Sc3Ru2Cu [P4/mmm] by r²SCAN → product of resistivity and electron mean free path along the least favourable axis 12.6 ×10⁻¹⁶ Ω m²
Ba₄NbAs₄ [P4₂/nmc] by r2SCAN+rVV10 → product of resistivity and electron mean free path along the least favourable axis 109 ×10⁻¹⁶ Ω m², spin polarization of the current 85 %
NiAuSb₂ [P3̄m1] by r²SCAN → product of resistivity and electron mean free path along the least favourable axis 16.3 ×10⁻¹⁶ Ω m²
Zr3IrPt2Al3 [P-62m] by r²SCAN → product of resistivity and electron mean free path along the least favourable axis 31.3 ×10⁻¹⁶ Ω m²
HfRu₃Al₂ [P4/mmm] by r²SCAN → product of resistivity and electron mean free path along the least favourable axis 10.1 ×10⁻¹⁶ Ω m²
Y3Mg3Au2Zn [P-62m] by r²SCAN → product of resistivity and electron mean free path along the least favourable axis 28.6 ×10⁻¹⁶ Ω m²
FePd₆Bi [P4/mmm] by r²SCAN → product of resistivity and electron mean free path along the least favourable axis 42.4 ×10⁻¹⁶ Ω m²
primitive tetragonal DyRh₄B₄ by r²SCAN → product of resistivity and electron mean free path along the least favourable axis 17.1 ×10⁻¹⁶ Ω m²